crystal & symmetry & functional & remark & result \\
\hline
Rb2Cu2TiSe4 & P42/mcm & PBE & - & total spin moment per formula unit 0.00 μB \\
AlGa3Zr & P4/mmm & PBE & - & total spin moment 0.00 μB per formula unit \\
Sc3NaS4 & P6_3/mmc & r2SCAN & - & total magnetic moment per formula unit 0.00 μB \\
Cd3Zr5 & P4/mmm & r2SCAN & - & total magnetic moment 0.58 μB per formula unit \\
InCuBa2S4 & C2 & r2SCAN & - & net magnetic moment per formula unit 0.00 μB \\
NpPd3K2S6 & Fmmm & r2SCAN & - & net moment per formula unit 0.00 μB \\
SnBeN2 & Pna2_1 & r2SCAN & - & total spin moment 0.00 μB/formula unit \\
CoV & Pm-3m & HISS & - & net moment 2.05 μB/formula unit \\
ZnPd3Ba4P4 & R3 & r2SCAN & - & total spin moment 0.00 μB per formula unit \\
Mo2Pb3F12 & R3 & PBEsol & - & total spin moment 0.00 μB/formula unit \\
SnTl2Na & P4/mmm & r2SCAN & - & magnetic moment 0.00 μB per formula unit \\
Ga2Zn2GdSr & P-3m1 & LDA+U+SOC & another spin order may be lower & total spin moment 7.07 μB/formula unit \\
Sn4Ru4GdSb2 & I-42m & r2SCAN & - & magnetic moment 0.00 μB/formula unit \\
Fe2SrGe2 & C2/m & r2SCAN & - & total spin moment 0.00 μB/formula unit \\
OsNb5 & Cmmm & r2SCAN & - & magnetic moment per formula unit 0.00 μB \\
KSCl5 & P1 & r2SCAN & - & net magnetic moment 0.00 μB/formula unit \\
lithium iron orthosilicate & P2_1/m & r²SCAN+U & - & net magnetic moment 0.00 μB per formula unit \\
TiCu3CsSe4 & P2_1/m & r2SCAN & - & net magnetic moment per formula unit 0.00 μB \\
Tc2MoW & Fm-3m & r2SCAN & - & magnetic moment 0.00 μB/formula unit \\
Ag32SbO16N15S8 & P1 & r2SCAN & - & net moment 0.00 μB per formula unit \\
AlInAs2 & Pca2_1 & r2SCAN & - & total magnetic moment 0.00 μB per formula unit \\
Al2NiCo & Fm-3m & PBEsol & - & total spin moment per formula unit 0.81 μB \\
SnGaIr2Fe4 & P-4m2 & MVS & another spin order may be lower & magnetic moment 12.22 μB/formula unit \\
CuLa6Cs5Se12 & P321 & r²SCAN+rVV10 & - & magnetic moment 0.00 μB per formula unit \\